According to r2SCAN+rVV10, glassy YAlHfON (16.2 at.% Y, 14.5 at.% Al, 11.9 at.% Hf, 32.1 at.% O and 25.2 at.% N) (remark: a learned potential made the glass) has a vibrational entropy S_vib at 300 K of 2.26 k_B per atom and a zero-point energy of 72.0 meV/atom.
At the r2SCAN+rVV10 level, glassy hafnium aluminum lanthanum zirconium oxide (Hf0.33Al0.29La0.25Zr0.13O1.73) (remark: a learned potential made the glass) shows a vibrational entropy S_vib at 300 K of 2.39 k_B per atom and a zero-point energy of 69.6 meV/atom.
At the r2SCAN+rVV10 level, glassy Te-Se-Ge (34 at.% Se and 19 at.% Ge, balance Te) (remark: a learned potential made the glass) shows a vibrational entropy S_vib at 300 K of 5.50 k_B per atom and a zero-point energy of 22.5 meV/atom.
At the r²SCAN level, melt-quenched amorphous Co-Fe-B-C (30 at.% Fe, 28 at.% B and 5 at.% C, balance Co) (remark: a learned potential made the glass) shows a vibrational entropy S_vib at 300 K of 2.67 k_B per atom and a zero-point energy of 57.5 meV/atom.
At the r2SCAN+rVV10 level, glassy Sb-S (43 at.% S, balance Sb) (remark: a learned potential made the glass) shows a vibrational entropy S_vib at 300 K of 4.85 k_B per atom and a zero-point energy of 27.7 meV/atom.
According to r2SCAN+rVV10, amorphous Si68B32 oxide (remark: a learned potential made the glass) has a vibrational entropy S_vib at 300 K of 1.65 k_B per atom and a zero-point energy of 113 meV/atom.
At the r2SCAN+rVV10 level, glassy SiSrON (32.5 at.% Si, 10.8 at.% Sr, 18.7 at.% O and 38 at.% N) (remark: a learned potential made the glass) shows a vibrational entropy S_vib at 300 K of 1.76 k_B per atom and a zero-point energy of 96.7 meV/atom.
At the r2SCAN+rVV10 level, glassy silicon lithium yttrium oxide (Si0.55Li0.33Y0.12O1.445) (remark: a learned potential made the glass) shows a vibrational entropy S_vib at 300 K of 1.88 k_B per atom and a zero-point energy of 91.9 meV/atom.
At the r²SCAN level, melt-quenched amorphous Fe-Co-Ta-Zr (15 at.% Co, 10 at.% Ta and 6 at.% Zr, balance Fe) (remark: a learned potential made the glass) shows a vibrational entropy S_vib at 300 K of 3.73 k_B per atom and a zero-point energy of 34.7 meV/atom.
According to r2SCAN+rVV10, glassy SiBON (22.7 at.% Si, 18.6 at.% B, 29.3 at.% O and 29.3 at.% N) (remark: a learned potential made the glass; the cells have voids) has a vibrational entropy S_vib at 300 K of 1.29 k_B per atom and a zero-point energy of 121 meV/atom.
According to r2SCAN+rVV10, glassy Te-As-Se-Ge (10 at.% As, 8 at.% Se and 6 at.% Ge, balance Te) (remark: a learned potential made the glass) has a vibrational entropy S_vib at 300 K of 5.93 k_B per atom and a zero-point energy of 18.6 meV/atom.
According to r2SCAN+rVV10, amorphous Ta40Zr40Ge20 oxide (remark: a learned potential made the glass) has a vibrational entropy S_vib at 300 K of 2.33 k_B per atom and a zero-point energy of 72.1 meV/atom.
At the r2SCAN+rVV10 level, glassy silicon hafnium aluminum oxide (Si0.39Hf0.36Al0.25O1.875) (remark: a learned potential made the glass) shows a vibrational entropy S_vib at 300 K of 1.98 k_B per atom and a zero-point energy of 87.4 meV/atom.
At the r2SCAN+rVV10 level, glassy IGTO (In:Ga:Sn = 48:32:20) (remark: a learned potential made the glass) shows a vibrational entropy S_vib at 300 K of 2.51 k_B per atom and a zero-point energy of 65.4 meV/atom.
According to r2SCAN+rVV10, amorphous Zn51Ga49 oxide (remark: a learned potential made the glass) has a vibrational entropy S_vib at 300 K of 2.59 k_B per atom and a zero-point energy of 64.9 meV/atom.
At the r²SCAN level, melt-quenched amorphous Ni-Nb (29 at.% Nb, balance Ni) (remark: a learned potential made the glass; some cells are partly ordered) shows a vibrational entropy S_vib at 300 K of 3.80 k_B per atom and a zero-point energy of 34.0 meV/atom.